With r2SCAN+rVV10 and r2SCAN, we obtain for BaSrZnAs2 (Cmc21) (remark: signs depend on the cell's orientation) a piezoelectric stress coefficient (e15) of 0.14 C/m², a piezoelectric stress coefficient (e24) of 0.42 C/m², a piezoelectric stress coefficient (e31) of 0.16 C/m², a piezoelectric stress coefficient (e32) of 0.73 C/m² and a piezoelectric stress coefficient (e33) of -1.12 C/m².

With r2SCAN shifted to the HSE06 gap, we obtain for CuCm2(SO4)2(TeO3)2 (P-1) a refractive index at 589 nm (at 35° from c) of 1.77, a refractive index at 589 nm (at 58° from b) of 1.84 and a refractive index at 589 nm (at 10° from a) of 1.86.

With mBEEF, we obtain for tetragonal Sc4Sb2PS (No. 123) (fixed Sc4Sb2PSe cell) a density of states within about 0.2 eV of the Fermi level of 0.285 states/eV per atom.

Calculations on Fe14IrGa (Cmmm) with r2SCAN with spin–orbit coupling yield a spin magnetisation of 2.30 T.

Calculations on orthorhombic IrReSi3 (No. 60) (temperature: 300, mass of: Ir, mass: 102.9) with Boltzmann equation in r2SCAN, with Ir's mass set to 102.9 yield a mean lattice thermal conductivity at 300 K by the Boltzmann equation in r2SCAN, with one element's mass changed of 6.37 W/(m K), a lattice thermal conductivity in its best direction at 300 K by the Boltzmann equation in r2SCAN, with one element's mass changed of 7.59 W/(m K), a lattice thermal conductivity in its worst direction at 300 K by the Boltzmann equation in r2SCAN, with one element's mass changed of 5.49 W/(m K), a ratio of the best direction's lattice thermal conductivity to the worst's at 300 K by the Boltzmann equation in r2SCAN, with one element's mass changed of 1.38, a mean lattice thermal conductivity with one isotope of each element at 300 K by the Boltzmann equation in r2SCAN, with one element's mass changed of 6.42 W/(m K) and a mean width of the phonons, as a share of their frequency, at 300 K by the Boltzmann equation in r2SCAN, with one element's mass changed of 1.50 %.

Calculations on tetragonal Zn2PbSrF8 (No. 82) with r²SCAN yield a field gradient Vzz (Sr) of -1.53 ×10²¹ V/m², a field gradient's asymmetry (Sr) of 0.00, a quadrupole coupling size (Sr) of 11.3 MHz, a highest NQR line (Sr) of 1.88 MHz, a field gradient Vzz (Pb) of -2.35 ×10²¹ V/m² and a field gradient's asymmetry (Pb) of 0.00.

Calculations on AlB2-type ErSi2 with PBE+D3 yield a volume of 18.0 Å³/atom.

With HSE06, we obtain for Sr2AuO3 (C2/m) a theoretical least direct gap of 2.08 eV and a theoretical band gap with spin-orbit coupling of 1.70 eV.